According to DFT (r2SCAN), Ta as a dilute alloying solute in tetragonal MnGaGe in P4/nmm, tetragonal (remark: it replaces Mn) has a ΔH_sol at saturation of 0.11 eV, a misfit volume ΔV of 5.4 Å³ per solute atom and an impurity moment μ_imp of 0.2 μB.
According to DFT (r2SCAN), a dilute Nb solute in CaZnGe in P63/mmc (remark: it replaces Ca) has a ΔH_sol at saturation of 2.08 eV, a misfit volume ΔV of -17.2 Å³ per solute atom and an impurity moment μ_imp of 1.8 μB.